First-principles data

compound & symmetry & system & theory & remark & result \\
\hline
CuAlGeS4 & I-4 & for T = 300 K & r2SCAN & - & lattice contribution to the thermal conductivity 9.3 W/(m K); monoisotopic lattice thermal conductivity 9.5 W/(m K); lattice thermal conductivity at a grain size of 100 nm 3.7 W/(m K); phonon thermal diffusivity 5.3 mm²/s; constant-volume volumetric heat capacity ρc_v 1.77 MJ/(m³ K); heat-capacity-weighted anharmonic phonon linewidth as a percentage of frequency 1.6 \\
W53B37N5Ta5 glass & - & - & r2SCAN & a learned potential made the glass; not converged & thermoelectric power (TEP) at 300 K -3.3 μV K⁻¹ \\
Rh3ZnGa2 & P4/mmm & - & PET-OMat-S (machine-learned potential) & - & C44 79.61 GPa; Voigt-Reuss-Hill Poisson ratio ν_VRH 0.301; longitudinal wave velocity of the polycrystalline aggregate 5.240 km/s; transverse acoustic velocity vT in polycrystalline form 2.795 km/s; Debye temperature from elastic constants 386.7 K \\
BiGeTe3 & P-31m & - & rVV10 & - & ΔEf -0.1 eV atom⁻¹ \\
Co3Si & Pm-3m & - & r²SCAN + spin-orbit coupling & - & cobalt orbital moment m_orb for S ∥ a 0.051 μB \\
monolayer SnS on TiN(110) & - & - & r²SCAN+rVV10 & the sheet didn't stay whole & work of adhesion W_adh for rigid separation 3.58 J/m^2; contact work function 3.05 eV; sheet-induced vacuum level shift 1.93 eV \\
brownmillerite dicalcium ferrite & - & - & r²SCAN+U and HSE06 & - & high-frequency relative permittivity 4.33; ionic dielectric constant 12.2; optical refractive index 2.08; Δn 0.054; reflectance R (hν < Eg) 0.123; clamped-ion polarisability 14.1 Å³ per formula unit \\
L12 CrPt3 & - & chromium–platinum anti-site defect pair, charge: 0 & r2SCAN & - & ΔE for site exchange of a nearby atom pair 0.58 eV \\
Pu2Ni2Sn & P4/mbm & - & r2SCAN & - & 6d-projected local density of states at the Fermi level per eV per plutonium atom 0.42; 5f-projected local density of states at the Fermi level per eV per plutonium atom 2.15; 3d-projected local density of states at the Fermi level per eV per nickel atom 0.43; 5s-projected local density of states at the Fermi level per eV per tin atom 0.019; 5p-projected local density of states at the Fermi level per eV per tin atom 0.28 \\
ZnSe & Fm-3m & +3% biaxial strain in the (001) plane & WC & - & DOS near EF (about ±0.2 eV) 0.372 states/eV per atom; ⟨vF⟩ 4.578 10⁵ m/s \\
PrCoGe & P4/nmm & (100) face, 4.1 Å thick film & PBEsol & doubtful: the cells may be in different spin or electronic states, so their differences needn't come from the stated change & net magnetic moment μ 0.7 μ_B/atom \\
TaPd7 & C2/m & - & PBEsol & - & DOS near EF (about ±0.2 eV) 0.660 states/eV per atom \\